* GeMgNa2S4 (#121): DSH computed minimum direct band gap 4.410 eV